First-principles data

## Cs2P3Se6 (space group P21/c, No. 14)
r2SCAN+rVV10 shifted to the HSE06 gap results
refractive index at 589 nm at 61° to the c axis: 2.44
refractive index n_b at 589 nm: 2.61
principal refractive index at 589 nm (24° from a): 2.65

## cesium yttrium bismuth sulfide (Cs3YBi2S6) (space group C2/m, No. 12)
r2SCAN+rVV10 shifted to the HSE06 gap results
n(589 nm, E ⊥ ab): 2.58
refractive index n_b at 589 nm: 2.82
index of refraction for a-polarized light (589 nm): 2.82

## FrRbAt2 (space group R-3m, No. 166)
r2SCAN+rVV10 shifted to the HSE06 gap results
refractive index at 589 nm (E ⊥ c): 1.84
c-axis refractive index at 589 nm: 1.85

## sodium tetrabromogallate (space group Pnma, No. 62)
r2SCAN+rVV10 shifted to the HSE06 gap results
index of refraction for a-polarized light (589 nm): 1.83
refractive index n_b at 589 nm: 1.81
c-axis refractive index at 589 nm: 1.82

## Co2Ge3Se3 (space group R-3, No. 148)
r2SCAN shifted to the HSE06 gap results
refractive index at 589 nm (E ⊥ c): 5.06
c-axis refractive index at 589 nm: 5.08

## ZnIn2Te3S (space group P1, No. 1)
r2SCAN+rVV10 shifted to the HSE06 gap results
principal refractive index at 589 nm (53° from a): 3.16
refractive index at 589 nm at 33° to the c axis: 3.40
index of refraction at 589 nm along a principal axis tilted 31° from b: 3.42

## Zn2BrCl3 (space group Pmm2, No. 25)
r2SCAN+rVV10 shifted to the HSE06 gap results
index of refraction for a-polarized light (589 nm): 1.82
refractive index n_b at 589 nm: 1.85
c-axis refractive index at 589 nm: 1.84

## BaZn2(BO3)2 (space group P212121, No. 19)
r2SCAN shifted to the HSE06 gap results
index of refraction for a-polarized light (589 nm): 1.74
refractive index n_b at 589 nm: 1.71
c-axis refractive index at 589 nm: 1.74

## CaLaCuTeS2 (space group Cmcm, No. 63)
r2SCAN+rVV10 shifted to the HSE06 gap results
index of refraction for a-polarized light (589 nm): 2.81
refractive index n_b at 589 nm: 2.78
c-axis refractive index at 589 nm: 2.85

## copper cadmium aluminum telluride (CuCdAlTe3) (space group Cm, No. 8)
r2SCAN+rVV10 shifted to the HSE06 gap results
refractive index n_b at 589 nm: 2.99
principal refractive index at 589 nm (38° from a): 3.24
refractive index at 589 nm at 12° to the c axis: 3.26

## SrLaMnNbO6 (space group Pc, No. 7)
r2SCAN+U shifted to the HSE06 gap results
refractive index at 589 nm at 12° to the c axis: 2.18
index of refraction at 589 nm along a principal axis tilted 3° from b: 2.19
principal refractive index at 589 nm (23° from a): 2.20

## KBrF2 (space group R-3m, No. 166)
r2SCAN shifted to the HSE06 gap results
refractive index at 589 nm (E ⊥ c): 1.41
c-axis refractive index at 589 nm: 1.78